Calculated properties

r2SCAN meta-GGA gives intermetallic NbGa2 (I41/amd, No. 141) a net spin moment of 0.00 μB per atom.
DFT-LDA predicts that SrMnSn3 (Pm-3m) (remark: not the ground state) has a net spin moment of 0.00 μB per atom.